formula; symmetry; theory; result
C10H10N2O8; P-1, No. 2; r2SCAN+rVV10; unit cell volume (Z = 2) 529.2 Å³
NiAg7Sb8S8; P1, No. 1; r2SCAN+rVV10; unit cell volume (Z = 1) 615.1 Å³
KC2N2I; C2/m, No. 12; r²SCAN; "unit cell volume 300.5 Å³; number of formula units Z 2"
Zn2HfGe; P4/mmm, No. 123; r²SCAN; "unit cell volume 64.27 Å³; number of atoms in the cell 4"
Zn3Mg; R-3m, No. 166; r²SCAN; "unit cell volume (hexagonal axes) 572.8 Å³; number of formula units Z 9; volume per atom 15.91 Å³"
MoFeTi; Imma, No. 74; PET-OMat-S (machine-learned potential); "unit cell volume (Z = 4) 175.5 Å³; volume per atom 14.63 Å³"
Zn3Hg2CdSe3Te3; P31m, No. 157; revPBE; unit cell volume (Z = 1) 377.1 Å³
strontium oxide; P63/mmc, No. 194; PET-OMAD-S (machine-learned potential); unit cell volume (4 atoms) 66.16 Å³